First-principles data

Ni2Pd3Au (space group Pmma); PBEsol+DMFT at 600 K with a fixed double counting; DMFT magnetic-ion character of the band-edge states (lesser of the two edge values, 0 if there is no gap or a broad band defines it): 0.00 %
BeZnSn2As4 (space group I-4, no. 82), V_As defect; r2SCAN with HSE06 band edges; luminescence band width at 300 K for capture of an electron by the defect with charge 0: 0.22 eV
BaSi7P10 (space group P1); DFT-r2SCAN; Kurtz–Perry effective second-harmonic generation coefficient dKP: 83.6 pm/V; max. d_SHG (all polarizations parallel): 161 pm/V; Miller coefficient: 0.114 pm/V
Pd2Zn3 (space group R-3m); DFT-r2SCAN; mean atomic volume: 14.1 A^3/atom
AlNiO3 (space group R3c, no. 161), in the TiNiO3 lattice; DFT-r2SCAN; average nearest-neighbor distance: 1.959 angstrom; average distance from the Al site to its 6 nearest neighbors: 1.989 angstrom
TiV2Mo3B4 (space group Amm2, no. 38); DFT-r2SCAN (remark: metallic, and in good metals electrons carry most of the heat); Pugh's ratio B/G: 1.37; longitudinal speed of sound: 8.72 km s⁻¹; transverse acoustic velocity: 5.30 km s⁻¹; average sound speed v_avg: 5.86 km s⁻¹; Debye temperature (ΘD): 789 K; κph,min: 2.2 W/m-K
MgZr2Mn (space group P4/mmm); DFT-r2SCAN; partial DOS of Zr 4d states at EF per eV and Zr atom: 0.82; partial DOS of Mn 3d states at EF per eV and Mn atom: 0.26
Ba2ReH7 (space group Cm); DFT-PBEsol; min. optical phonon freq. at Γ (imag. as negative): 47.71 cm-1; relative permittivity εr (electronic contribution, averaged over directions): 4.700; zero-frequency electronic refractive index (directional average): 2.168